{"formula": "orthorhombic LaGaO3", "sg": "Pnma", "xc": "BEEF-vdW", "conventional cell volume [Å³]": 247.6, "number of atoms in the cell": 20}
{"formula": "Mg12Sc2N3", "sg": "R-3m, no. 166", "xc": "r²SCAN", "conventional cell volume (hexagonal axes, 51 atoms) [Å³]": 951.7, "volume per atom [Å³]": 18.66}
{"formula": "HgCd2S2Se", "sg": "Cmc21, no. 36", "xc": "Stillinger-Weber (force field)", "conventional cell volume [Å³]": 620.8, "number of atoms in the cell": 24}
{"formula": "Cr3Ti2TaP3", "sg": "Amm2, no. 38", "xc": "GGA-PBEsol", "conventional cell volume [Å³]": 226.4, "number of atoms in the cell": 18, "volume per atom [Å³]": 12.58}
{"formula": "Zr3Y2O9", "sg": "P1, no. 1", "xc": "r²SCAN", "conventional cell volume [Å³]": 349.2, "number of atoms in the cell": 28}
{"formula": "CuAu3", "sg": "I4/mmm, no. 139", "xc": "PET-MAD-S 1.6 (machine-learned potential)", "conventional cell volume (8 atoms) [Å³]": 130.4}
{"formula": "Ni4PtFe3", "sg": "Pmmm, no. 47", "xc": "EAM (force field)", "conventional cell volume (8 atoms) [Å³]": 90.60}
{"formula": "Mg3HgZn3O7", "sg": "R3m", "xc": "r²SCAN", "conventional cell volume (hexagonal axes) [Å³]": 525.8, "number of atoms in the cell": 42}